the fluorite-structured CdF<sub>2</sub>(110)/Pt(111) interface was studied in r²SCAN+rVV10, where its interface spacing equals 2.28 angstrom.
Within r²SCAN+rVV10, the In<sub>2</sub>O<sub>3</sub>(0001) (corundum type)/Ir(001) interface is found to have an interface spacing of 1.96 angstrom.
Within r²SCAN+rVV10, the rock salt-structured MgO(110)/Cu<sub>3</sub>Au(111) interface is found to have an interface spacing of 2.19 angstrom.
Within r²SCAN+rVV10, the rutile-structured MgF<sub>2</sub>(110)/Zr(0001) interface is found to have an interface spacing of 2.04 angstrom.
the orthorhombic perovskite-structured YAlO<sub>3</sub>(100)/Sn(100) interface was studied in r²SCAN+rVV10, where its interface spacing equals 2.27 angstrom.
Within r²SCAN+rVV10, Pt(001) on La2SiO5(−101) (X1 oxyorthosilicate structure) is found to have an interface spacing of 1.88 angstrom.
the GeO<sub>2</sub>(101) (rutile type)/Rh(111) interface was studied in r²SCAN+rVV10, where its interface spacing equals 1.76 angstrom.
Within r²SCAN+rVV10, the olivine-structured Mg<sub>2</sub>SiO<sub>4</sub>(100)/Re(0001) interface is found to have an interface spacing of 2.28 angstrom.